- Mg5ZnO6 (space group R32), N_O (site 1 of 3), 1 in 24: r2SCAN meta-GGA net spin magnetic moment per cell 1 Bohr magnetons, max. atomic spin moment m_s 0.660 Bohr magnetons
- 2H delafossite silver aluminum oxide, W_Al, 1 in 8: r2SCAN meta-GGA (remark: doubtful: the moment doesn't fit the electron count, so bands are partly filled on this k-mesh) net spin magnetic moment per cell 2.562 Bohr magnetons, max. atomic spin moment m_s 1.329 Bohr magnetons